Simulation summary

Calculations on orthorhombic Ta2TiC3 [Immm, No. 71] with DFT-r2SCAN yield a S_vib at 50 K of 6.0 J/(mol K), a S_vib at 100 K of 27.0 J/(mol K), a S_vib at 200 K of 70.2 J/(mol K), a S_vib at 298 K of 108.6 J/(mol K), a S_vib at 600 K of 195.0 J/(mol K) and a S_vib at 1000 K of 267.6 J/(mol K).

With r²SCAN+rVV10, we obtain for CrPTeS3 [C2/m] a heat capacity at 50 K and constant volume of 34.2 J/(mol K), a heat capacity at 100 K and constant volume of 73.2 J/(mol K), a heat capacity at 200 K and constant volume of 113.4 J/(mol K), a heat capacity at 298 K and constant volume of 130.2 J/(mol K), a heat capacity at 600 K and constant volume of 144.0 J/(mol K) and a heat capacity at 1000 K and constant volume of 147.6 J/(mol K).

With PBEsol+DMFT, we obtain for cubic MnCrVGe [F-43m, No. 216] (ε = -3.6% along [110], all other strain components zero) a Sommerfeld coefficient γ of 16.612 mJ/(mol K²).

With PET-OMAD-S (machine-learned potential), we obtain for trigonal Al2InPAs2 [P3m1, No. 156] a S(298.15 K) of 180.54 J/(mol K).

With DFT-r2SCAN, we obtain for orthorhombic NiSmGe [Pnma, No. 62] an energy above the convex hull of 13 meV atom⁻¹, an electronic DOS g(EF) of 0.72 per eV per atom, a γ_bare of 5.10 mJ/(mol K²) and a volumetric mass density of 8.46 g/cc.

With r²SCAN+rVV10, we obtain for monoclinic AgLa6Se5 [C2/m, No. 12] an energy above the convex hull of 23 meV atom⁻¹, an E_coh of 5.42 eV per atom, an electronic DOS g(EF) of 0.58 per eV per atom, a γ_bare of 16.4 mJ/(mol K²) and a volumetric mass density of 6.48 g/cc.

Calculations on tetragonal SnAlS2 [I4/mcm, No. 140] with DFT-r2SCAN yield an energy above the convex hull of 122 meV atom⁻¹, an E_coh of 3.98 eV per atom, an electronic DOS g(EF) of 0.28 per eV per atom, a γ_bare of 2.64 mJ/(mol K²), a volumetric mass density of 3.65 g/cc and a spin-orbit-corrected formation energy per atom of -0.792 eV per atom.

With PBEsol+DMFT, we obtain for tetragonal CuAuCo2N [P4/mmm, No. 123] a Sommerfeld coefficient γ of 112.40 mJ/(mol K²).

With r²SCAN+rVV10, we obtain for amorphous bismuth tantalum oxide (Ta/(Bi+Ta) = 0.39) (remark: a learned potential made the glass) a vibrational contribution to the entropy at room temperature of 3.07 k_B per atom and a zero-point energy of 58.6 meV atom⁻¹.

With DFT-r2SCAN, we obtain for orthorhombic RhSr [Pnma, No. 62] an energy above the convex hull of 2 meV atom⁻¹, an E_coh of 3.86 eV per atom, an electronic DOS g(EF) of 0.46 per eV per atom, a γ_bare of 2.14 mJ/(mol K²) and a volumetric mass density of 5.77 g/cc.

With r²SCAN+rVV10, we obtain for Rb2PtS2 [Immm] a heat capacity at 50 K and constant volume of 51.5 J/(mol K), a heat capacity at 100 K and constant volume of 84.0 J/(mol K), a heat capacity at 200 K and constant volume of 109.0 J/(mol K), a heat capacity at 298 K and constant volume of 117.0 J/(mol K), a heat capacity at 600 K and constant volume of 122.5 J/(mol K) and a heat capacity at 1000 K and constant volume of 124.0 J/(mol K).

Calculations on triclinic Al3CuSe5 [P1, No. 1] with DFT-r2SCAN yield a heat capacity at 50 K and constant volume of 65.7 J/(mol K), a heat capacity at 100 K and constant volume of 126.9 J/(mol K), a heat capacity at 200 K and constant volume of 183.6 J/(mol K), a heat capacity at 298 K and constant volume of 203.4 J/(mol K), a heat capacity at 600 K and constant volume of 218.7 J/(mol K) and a heat capacity at 1000 K and constant volume of 222.3 J/(mol K).

Calculations on triclinic SnGa4Mg2 [P-1, No. 2] with DFT-r2SCAN yield an energy above the convex hull of 111 meV atom⁻¹, an E_coh of 2.60 eV per atom, an electronic DOS g(EF) of 0.28 per eV per atom, a γ_bare of 4.69 mJ/(mol K²), a volumetric mass density of 5.15 g/cc and a spin-orbit-corrected formation energy per atom of -0.021 eV per atom.

With DFT-r2SCAN, we obtain for Ni6Sb [R-3m] an energy above the convex hull of 115 meV atom⁻¹, an E_coh of 4.31 eV per atom, an electronic DOS g(EF) of 0.83 per eV per atom, a γ_bare of 13.65 mJ/(mol K²), a volumetric mass density of 9.62 g/cc and a spin-orbit-corrected formation energy per atom of 0.043 eV per atom.

With DFT-r2SCAN, we obtain for rhombohedral Hf2GeSb [R3m, No. 160] an energy above the convex hull of 87 meV atom⁻¹, an E_coh of 5.40 eV per atom, an electronic DOS g(EF) of 0.50 per eV per atom, a γ_bare of 4.68 mJ/(mol K²), a volumetric mass density of 10.37 g/cc and a spin-orbit-corrected formation energy per atom of -0.617 eV per atom.

Calculations on Ba7Ca5 [C2/m] with DFT-r2SCAN yield an energy above the convex hull of 25 meV atom⁻¹, an E_coh of 2.03 eV per atom, an electronic DOS g(EF) of 0.85 per eV per atom, a γ_bare of 24.0 mJ/(mol K²) and a volumetric mass density of 2.84 g/cc.

Calculations on Ta2NbMo [Fm-3m] with DFT-r2SCAN yield an energy above the convex hull of 39 meV atom⁻¹, an E_coh of 7.07 eV per atom, an electronic DOS g(EF) of 1.06 per eV per atom, a γ_bare of 9.96 mJ/(mol K²), a volumetric mass density of 13.24 g/cc and a spin-orbit-corrected formation energy per atom of -0.083 eV per atom.

Calculations on rhombohedral HfCaN2 [R-3m, No. 166] with DFT-r2SCAN yield a heat capacity at 50 K and constant volume of 10.8 J/(mol K), a heat capacity at 100 K and constant volume of 31.6 J/(mol K), a heat capacity at 200 K and constant volume of 63.2 J/(mol K), a heat capacity at 298 K and constant volume of 78.8 J/(mol K), a heat capacity at 600 K and constant volume of 93.6 J/(mol K) and a heat capacity at 1000 K and constant volume of 97.6 J/(mol K).

Calculations on LaYAg [Cmcm] with DFT-r2SCAN yield an energy above the convex hull of 53 meV atom⁻¹, an E_coh of 3.80 eV per atom, an electronic DOS g(EF) of 0.94 per eV per atom, a γ_bare of 6.66 mJ/(mol K²) and a volumetric mass density of 6.30 g/cc.

With PBEsol+DMFT, we obtain for the (100) facet of tetragonal MoZr2Ge2 [P4/mbm, No. 127] (thickness t = 6.8 Å) a Sommerfeld coefficient γ of 13.185 mJ/(mol K²).

With DFT-r2SCAN, we obtain for Sr2Au3Sn5 [Ibam] an energy above the convex hull of 19 meV atom⁻¹, an E_coh of 3.53 eV per atom, an electronic DOS g(EF) of 0.37 per eV per atom, a γ_bare of 8.7 mJ/(mol K²), a volumetric mass density of 8.59 g/cc and a spin-orbit-corrected formation energy per atom of -0.526 eV per atom.

With DFT-r2SCAN, we obtain for orthorhombic Mg10LaCa [Pmmm, No. 47] an energy above the convex hull of 50 meV atom⁻¹, an E_coh of 1.98 eV per atom, an electronic DOS g(EF) of 0.53 per eV per atom, a γ_bare of 15.1 mJ/(mol K²) and a volumetric mass density of 2.21 g/cc.

With PBEsol+DMFT at 600 K with a fixed double counting, we obtain for orthorhombic CuPdTi4 [Cmmm, No. 65] a proportion of states on the magnetic ions at the poorer edge of the DMFT band gap, defined as 0 if the gap is absent or set by a broad band of 0.00 % and an electronic heat capacity coefficient by DMFT of 8.64 mJ/(mol K²).

With DFT-r2SCAN, we obtain for trigonal GaInPd4La2 [P-3m1, No. 164] an energy above the convex hull of 29 meV atom⁻¹, an E_coh of 4.53 eV per atom, an electronic DOS g(EF) of 0.48 per eV per atom, a γ_bare of 8.96 mJ/(mol K²) and a volumetric mass density of 8.63 g/cc.